First-principles data

Crystal	Symmetry	Theory	Fully spin-polarised energy range at the top of the valence band [eV]	Absolute difference between majority- and minority-spin CBM energies [eV]
cerium gold antimonide Ce3Au3Sb4	I-43d	r2SCAN+rVV10	0.04	0.06
rubidium cerium plutonium sulfide Rb3CePu2S6	C2/m	r2SCAN+rVV10	2.17	0.81
C12H11Br2CuN3	P2_1	r2SCAN+rVV10	0.02	1.15
MgCrSnCl6	Cc	r2SCAN+U+rVV10	1.21	1.13